Calculated properties

According to DFT (r2SCAN), PdPtCuIn (#216) has a unit-cell volume of 246.2 Å³ and a number of atoms in the cell of 16.

According to DFT (PBE), SnS2 (P42/mnm) has a unit cell volume of 149.9 Å³ and a number of atoms in the cell of 6.

At the DFT (PBE) level, K₂TaNbO₆ (#225) shows a volume of the conventional unit cell (40 atoms) of 521.2 Å³.

At the r2SCAN+rVV10 level, CrTi₄Te₈ (#12) shows a unit-cell volume (Z = 2) of 674.4 Å³ and a volume per atom of 25.94 Å³.